Within r²SCAN+rVV10, C₁₅H₁₄O₂ [P1̄, #2] is found to have an electron effective mass for density of states calculations of 9.6 m₀, an effective conduction band density of states (300 K) of 7.5e+20 per cm³, an energy difference between the first and second conduction bands of 0.08 eV, an effective mass of a hole (m*h) of 15 m₀, a mh* (DOS) of 11 m₀ and an effective density of states in the valence band at 300 K of 9.5e+20 per cm³.
CdNi2AsO6 [P1] was studied in r²SCAN+U, where its electron effective mass for density of states calculations equals 15 m₀, its effective conduction band density of states (300 K) equals 1.5e+21 per cm³, its splitting between the lowest CB and the next like-spin CB equals 1.76 eV, its effective mass of a hole (m*h) equals 5.2 m₀, its mh* (DOS) equals 8.1 m₀ and its effective density of states in the valence band at 300 K equals 5.8e+20 per cm³.
K4MgCl6 [R-3c] was studied in r²SCAN+rVV10, where its electron effective mass for density of states calculations equals 0.44 m₀, its effective conduction band density of states (300 K) equals 7.3e+18 per cm³, its energy difference between the first and second conduction bands equals 1.16 eV, its effective mass of a hole (m*h) equals 17 m₀, its mh* (DOS) equals 23 m₀ and its effective density of states in the valence band at 300 K equals 2.8e+21 per cm³.
Within r2SCAN, KPuO₂ [P6₃/mmc, #194] is found to have an electron effective mass for density of states calculations of 11 m₀, an effective conduction band density of states (300 K) of 9.6e+20 per cm³, a splitting between the lowest CB and the next like-spin CB of 0.00 eV, an energy offset to the CBM of the other spin channel of 0.46 eV, an effective mass of a hole (m*h) of 1.5 m₀ and a mh* (DOS) of 1.7 m₀.
Within r²SCAN+U, BaMo(PO4)2 [P-3] is found to have an electron effective mass for density of states calculations of 3.9 m₀, an effective conduction band density of states (300 K) of 1.9e+20 per cm³, a splitting between the lowest CB and the next like-spin CB of 3.27 eV, an energy offset to the CBM of the other spin channel of 1.23 eV, an effective mass of a hole (m*h) of 4.4 m₀ and a mh* (DOS) of 5.9 m₀.
C18H28Cl2F10P2Pd [P-1] was studied in r²SCAN+rVV10, where its electron effective mass for density of states calculations equals 16 m₀, its effective conduction band density of states (300 K) equals 1.6e+21 per cm³, its energy difference between the first and second conduction bands equals 0.89 eV, its mh* (DOS) equals 20 m₀, its effective density of states in the valence band at 300 K equals 2.3e+21 per cm³ and its E(VB) − E(VB−1) equals 0.27 eV.
Within r2SCAN, LiCd₄F₁₀ [C2/m, #12] is found to have an electron effective mass for density of states calculations of 11 m₀, an effective conduction band density of states (300 K) of 9.4e+20 per cm³, a splitting between the lowest CB and the next like-spin CB of 2.36 eV, an energy offset to the CBM of the other spin channel of 2.37 eV, an effective mass of a hole (m*h) of 6.4 m₀ and a mh* (DOS) of 12 m₀.
Within r2SCAN, La₂MnZrS₆ [P2₁/c, #14] is found to have an electron effective mass for density of states calculations of 2.0 m₀, an effective conduction band density of states (300 K) of 7e+19 per cm³, a splitting between the lowest CB and the next like-spin CB of 0.02 eV, an effective mass of a hole (m*h) of 3.3 m₀, a mh* (DOS) of 2.8 m₀ and an effective density of states in the valence band at 300 K of 1.2e+20 per cm³.
C₁₅H₁₀O₃ [Cc, #9] was studied in r²SCAN+rVV10, where its electron effective mass for density of states calculations equals 7.5 m₀, its effective conduction band density of states (300 K) equals 5.1e+20 per cm³, its energy difference between the first and second conduction bands equals 0.00 eV, its effective mass of a hole (m*h) equals 6.0 m₀, its mh* (DOS) equals 6.4 m₀ and its effective density of states in the valence band at 300 K equals 4.1e+20 per cm³.
Ag₂TeS [P2₁, #4] was studied in r2SCAN, where its electron effective mass for density of states calculations equals 0.70 m₀, its effective conduction band density of states (300 K) equals 1.5e+19 per cm³, its energy difference between the first and second conduction bands equals 0.00 eV, its effective mass of a hole (m*h) equals 0.68 m₀, its mh* (DOS) equals 1.1 m₀ and its effective density of states in the valence band at 300 K equals 3e+19 per cm³.
Within r2SCAN, Fr₂EuP₂O₇ [C2/c, #15] is found to have an electron effective mass for density of states calculations of 0.26 m₀, an effective conduction band density of states (300 K) of 3.3e+18 per cm³, a splitting between the lowest CB and the next like-spin CB of 0.94 eV, an energy offset to the CBM of the other spin channel of 0.16 eV, a mh* (DOS) of 33 m₀ and an effective density of states in the valence band at 300 K of 4.7e+21 per cm³.
Tl2Cu2PuS4 [C2/m] was studied in r2SCAN, where its electron effective mass for density of states calculations equals 8.3 m₀, its effective conduction band density of states (300 K) equals 6e+20 per cm³, its splitting between the lowest CB and the next like-spin CB equals 0.05 eV, its effective mass of a hole (m*h) equals 2.0 m₀, its mh* (DOS) equals 4.4 m₀ and its effective density of states in the valence band at 300 K equals 2.4e+20 per cm³.